DFT results

formula; space group; method; remark; result
W2MoTe6; P-6m2; r²SCAN and r²SCAN+rVV10; signs depend on the cell's orientation; electronic contribution to the Pockels coefficient r22 0.29 pm/V
Ag2MgSiSe4; I-42m; r²SCAN and r²SCAN+rVV10; signs depend on the cell's orientation; "electronic contribution to the Pockels coefficient r41 0.97 pm/V; electronic contribution to the Pockels coefficient r63 1.08 pm/V"
Ga7Te10; R32; r²SCAN and r²SCAN+rVV10; signs depend on the cell's orientation; "electronic contribution to the Pockels coefficient r11 1.69 pm/V; electronic contribution to the Pockels coefficient r41 0.00 pm/V"
Y6MgSi2S14; P3; r²SCAN; signs depend on the cell's orientation; "electronic contribution to the Pockels coefficient r13 0.02 pm/V; electronic contribution to the Pockels coefficient r33 0.37 pm/V; electronic contribution to the Pockels coefficient r51 0.02 pm/V; electronic contribution to the Pockels coefficient r41 0.00 pm/V; electronic contribution to the Pockels coefficient r22 0.02 pm/V; electronic contribution to the Pockels coefficient r11 0.02 pm/V"
BaGeTeO6; P312; r²SCAN; signs depend on the cell's orientation; "electronic contribution to the Pockels coefficient r22 0.42 pm/V; electronic contribution to the Pockels coefficient r41 0.00 pm/V"
MgRh2SnO6; R3; r²SCAN; signs depend on the cell's orientation; "electronic contribution to the Pockels coefficient r33 -1.75 pm/V; electronic contribution to the Pockels coefficient r22 0.96 pm/V; electronic contribution to the Pockels coefficient r13 0.27 pm/V; electronic contribution to the Pockels coefficient r11 -0.26 pm/V; electronic contribution to the Pockels coefficient r51 0.26 pm/V; electronic contribution to the Pockels coefficient r41 0.00 pm/V"
Ba2GeTe2F2; P-4m2; r²SCAN and r²SCAN+rVV10; signs depend on the cell's orientation; "electronic contribution to the Pockels coefficient r13 0.05 pm/V; electronic contribution to the Pockels coefficient r51 0.07 pm/V"
Ho3GaO6; Cmc21; r²SCAN; signs depend on the cell's orientation; "electronic contribution to the Pockels coefficient r33 0.43 pm/V; electronic contribution to the Pockels coefficient r23 -0.21 pm/V; electronic contribution to the Pockels coefficient r51 -0.26 pm/V; electronic contribution to the Pockels coefficient r13 -0.27 pm/V; electronic contribution to the Pockels coefficient r42 -0.20 pm/V"
SrBi2Nb2O9; Cmc21; r²SCAN; signs depend on the cell's orientation; "electronic contribution to the Pockels coefficient r33 1.60 pm/V; electronic contribution to the Pockels coefficient r23 0.74 pm/V; electronic contribution to the Pockels coefficient r42 0.75 pm/V; electronic contribution to the Pockels coefficient r51 0.31 pm/V; electronic contribution to the Pockels coefficient r13 0.31 pm/V"
Rb2Ga2P2S9; Pmn21; r²SCAN and r²SCAN+rVV10; signs depend on the cell's orientation; "electronic contribution to the Pockels coefficient r51 1.65 pm/V; electronic contribution to the Pockels coefficient r33 -2.36 pm/V; electronic contribution to the Pockels coefficient r13 1.63 pm/V; electronic contribution to the Pockels coefficient r42 -0.89 pm/V; electronic contribution to the Pockels coefficient r23 -0.91 pm/V"
NaLa(CO3)2; Pmc21; r²SCAN; signs depend on the cell's orientation; "electronic contribution to the Pockels coefficient r42 1.09 pm/V; electronic contribution to the Pockels coefficient r23 0.96 pm/V; electronic contribution to the Pockels coefficient r51 -0.76 pm/V; electronic contribution to the Pockels coefficient r13 -0.65 pm/V; electronic contribution to the Pockels coefficient r33 -0.10 pm/V"